DFT results

- Hf4GeN2 in Cmcm: r2SCAN energy above hull 90 meV/atom, cohesive energy 6.88 eV/atom, states at Fermi level 0.37 per eV per atom, unenhanced Sommerfeld coefficient 6.16 mJ/(mol K²), density 12.98 g/cm³, formation energy with spin-orbit coupling -1.329 eV/atom
- Pt6 Sc1 Ta1 in P4/mmm: r2SCAN energy above hull 6 meV/atom, cohesive energy 6.71 eV/atom, states at Fermi level 0.10 per eV per atom, unenhanced Sommerfeld coefficient 1.76 mJ/(mol K²), density 18.45 g/cm³, formation energy with spin-orbit coupling -0.929 eV/atom
- Co1 Sc8 Sn2 in Immm: r2SCAN energy above hull 64 meV/atom, cohesive energy 4.31 eV/atom, states at Fermi level 0.89 per eV per atom, unenhanced Sommerfeld coefficient 23.0 mJ/(mol K²), density 4.50 g/cm³, formation energy with spin-orbit coupling -0.362 eV/atom
- Co1 Nd1 Si3 in I4mm: r2SCAN energy above hull 0.0 meV/atom, states at Fermi level 0.34 per eV per atom, unenhanced Sommerfeld coefficient 4.00 mJ/(mol K²), density 5.88 g/cm³
- Hf2 Nb1 Pd9 in P4/mmm: r2SCAN energy above hull 67 meV/atom, cohesive energy 5.34 eV/atom, states at Fermi level 0.38 per eV per atom, unenhanced Sommerfeld coefficient 10.9 mJ/(mol K²), density 12.43 g/cm³, formation energy with spin-orbit coupling -0.667 eV/atom
- Cu2 Mg8 Pt1 in C2/m: r2SCAN energy above hull 60 meV/atom, cohesive energy 2.69 eV/atom, states at Fermi level 0.32 per eV per atom, unenhanced Sommerfeld coefficient 8.4 mJ/(mol K²), density 4.23 g/cm³, formation energy with spin-orbit coupling -0.210 eV/atom
- Fe1 Ni2 O6 Pd1 in R3: r2SCAN+U energy above hull 55 meV/atom, states at Fermi level 0.21 per eV per atom, unenhanced Sommerfeld coefficient 4.9 mJ/(mol K²), density 6.22 g/cm³
- Hf1 La3 N4 in Pmn21: r2SCAN energy above hull 77 meV/atom, cohesive energy 6.24 eV/atom, states at Fermi level 0.20 per eV per atom, unenhanced Sommerfeld coefficient 3.84 mJ/(mol K²), density 6.83 g/cm³, formation energy with spin-orbit coupling -1.578 eV/atom
- La3SnN2 in Pmmn: r2SCAN+rVV10 energy above hull 48 meV/atom, cohesive energy 5.62 eV/atom, states at Fermi level 0.53 per eV per atom, unenhanced Sommerfeld coefficient 7.50 mJ/(mol K²), density 6.27 g/cm³, formation energy with spin-orbit coupling -1.332 eV/atom
- Rh2Pt8Zn in C2/m: r2SCAN energy above hull 18 meV/atom, cohesive energy 5.40 eV/atom, states at Fermi level 1.25 per eV per atom, unenhanced Sommerfeld coefficient 32.3 mJ/(mol K²), density 18.63 g/cm³, formation energy with spin-orbit coupling -0.134 eV/atom
- Sc2FeRu5B2 in P4/mbm: r2SCAN energy above hull 0.0 meV/atom, cohesive energy 6.17 eV/atom, states at Fermi level 0.68 per eV per atom, unenhanced Sommerfeld coefficient 16.0 mJ/(mol K²), density 8.66 g/cm³
- Al3 Ga1 Sc6 in P21/m: r2SCAN energy above hull 47 meV/atom, cohesive energy 4.20 eV/atom, states at Fermi level 0.65 per eV per atom, unenhanced Sommerfeld coefficient 15.2 mJ/(mol K²), density 3.45 g/cm³
- Fe1 Ir6 Ni5 in Immm: r2SCAN energy above hull 63 meV/atom, cohesive energy 5.88 eV/atom, states at Fermi level 0.84 per eV per atom, unenhanced Sommerfeld coefficient 23.9 mJ/(mol K²), density 16.53 g/cm³, formation energy with spin-orbit coupling -0.006 eV/atom
- Au1 La2 P3 Pd4 in P-4m2: r2SCAN energy above hull 133 meV/atom, cohesive energy 4.72 eV/atom, states at Fermi level 0.49 per eV per atom, unenhanced Sommerfeld coefficient 11.5 mJ/(mol K²), density 8.83 g/cm³, formation energy with spin-orbit coupling -0.936 eV/atom
- La5 Pd2 Pt5 in C2/m: r2SCAN energy above hull 45 meV/atom, cohesive energy 5.80 eV/atom, states at Fermi level 0.57 per eV per atom, unenhanced Sommerfeld coefficient 16.2 mJ/(mol K²), density 10.9 g/cm³, formation energy with spin-orbit coupling -1.075 eV/atom
- Rh2 Zn1 Zr3 in P4/mmm: r2SCAN energy above hull 48 meV/atom, cohesive energy 5.54 eV/atom, states at Fermi level 0.71 per eV per atom, unenhanced Sommerfeld coefficient 10.08 mJ/(mol K²), density 8.44 g/cm³
- Ga2 Hf2 V1 in P4/mbm: r2SCAN energy above hull 12 meV/atom, cohesive energy 5.12 eV/atom, states at Fermi level 0.31 per eV per atom, unenhanced Sommerfeld coefficient 3.70 mJ/(mol K²), density 10.19 g/cm³, formation energy with spin-orbit coupling -0.504 eV/atom
- Al1 Zn3 Zr3 in Imm2: r2SCAN energy above hull 56 meV/atom, cohesive energy 3.94 eV/atom, states at Fermi level 0.69 per eV per atom, unenhanced Sommerfeld coefficient 11.34 mJ/(mol K²), density 6.45 g/cm³
- Pd5Ag2Au2 in P-1: r2SCAN energy above hull 9 meV/atom, cohesive energy 3.76 eV/atom, states at Fermi level 0.68 per eV per atom, unenhanced Sommerfeld coefficient 14.49 mJ/(mol K²), density 13.2 g/cm³, formation energy with spin-orbit coupling -0.088 eV/atom
- BaSr5 in P-62m: r2SCAN energy above hull 0.0 meV/atom, cohesive energy 1.88 eV/atom, states at Fermi level 0.44 per eV per atom, unenhanced Sommerfeld coefficient 6.24 mJ/(mol K²), density 2.75 g/cm³
- La3Ga4Cl in I4/mcm: r2SCAN energy above hull 0.0 meV/atom, cohesive energy 4.21 eV/atom, states at Fermi level 0.30 per eV per atom, unenhanced Sommerfeld coefficient 5.68 mJ/(mol K²), density 6.33 g/cm³
- Au1 Rh2 Ti1 in P4/mmm: r2SCAN energy above hull 18 meV/atom, cohesive energy 5.32 eV/atom, states at Fermi level 0.64 per eV per atom, unenhanced Sommerfeld coefficient 6.00 mJ/(mol K²), density 12.67 g/cm³, formation energy with spin-orbit coupling -0.597 eV/atom
- Te1 Y5 in P4/mmm: r2SCAN energy above hull 109 meV/atom, cohesive energy 4.23 eV/atom, states at Fermi level 0.82 per eV per atom, unenhanced Sommerfeld coefficient 11.64 mJ/(mol K²), density 5.09 g/cm³, formation energy with spin-orbit coupling -0.415 eV/atom
- Cl12 Cu1 Fr4 Sb2 in C2/m: r2SCAN+rVV10 energy above hull 0.0 meV/atom, states at Fermi level 0.11 per eV per atom, unenhanced Sommerfeld coefficient 4.9 mJ/(mol K²), density 4.67 g/cm³, formation energy with spin-orbit coupling -1.632 eV/atom
- Au1 C2 Ge1 Ti4 in P-6m2: r2SCAN energy above hull 34 meV/atom, cohesive energy 5.97 eV/atom, states at Fermi level 0.59 per eV per atom, unenhanced Sommerfeld coefficient 11.12 mJ/(mol K²), density 7.42 g/cm³, formation energy with spin-orbit coupling -0.824 eV/atom
- Ca2IrPd3Ga4 in P-4m2: r2SCAN energy above hull 26 meV/atom, cohesive energy 4.24 eV/atom, states at Fermi level 0.39 per eV per atom, unenhanced Sommerfeld coefficient 9.1 mJ/(mol K²), density 7.79 g/cm³, formation energy with spin-orbit coupling -0.736 eV/atom
- Co2 Mg3 Si1 in Fd-3m: r2SCAN energy above hull 11 meV/atom, cohesive energy 3.38 eV/atom, states at Fermi level 0.47 per eV per atom, unenhanced Sommerfeld coefficient 6.66 mJ/(mol K²), density 4.08 g/cm³
- As7 Nb9 Pd1 in P-6: r2SCAN energy above hull 36 meV/atom, cohesive energy 5.51 eV/atom, states at Fermi level 0.43 per eV per atom, unenhanced Sommerfeld coefficient 17.2 mJ/(mol K²), density 8.45 g/cm³
- GdYRu2Si4 in Pm: r2SCAN energy above hull 0.0 meV/atom, cohesive energy 5.81 eV/atom, states at Fermi level 0.38 per eV per atom, unenhanced Sommerfeld coefficient 7.20 mJ/(mol K²), density 6.56 g/cm³
- Ag1 Pd6 Rh1 in P4/mmm: r2SCAN energy above hull 38 meV/atom, cohesive energy 4.09 eV/atom, states at Fermi level 0.94 per eV per atom, unenhanced Sommerfeld coefficient 17.76 mJ/(mol K²), density 11.65 g/cm³
- Ag1 Pd5 in Pmmn: r2SCAN energy above hull 17 meV/atom, cohesive energy 3.90 eV/atom, states at Fermi level 1.13 per eV per atom, unenhanced Sommerfeld coefficient 15.96 mJ/(mol K²), density 11.57 g/cm³
- Bi2 Cu1 S4 in Pnma: r2SCAN+rVV10 energy above hull 128 meV/atom, cohesive energy 3.35 eV/atom, states at Fermi level 0.62 per eV per atom, unenhanced Sommerfeld coefficient 10.15 mJ/(mol K²), density 5.80 g/cm³, formation energy with spin-orbit coupling -0.187 eV/atom